Calculated properties

CoSn4 in Ccce
functional: DFT-PBEsol
unit cell volume (20 atoms): 432.6 Å³
volume per atom: 21.63 Å³

rock-salt ScSe in Fm-3m
functional: SevenNet-l3i5 (machine-learned potential)
conventional cell volume (Z = 4): 164.6 Å³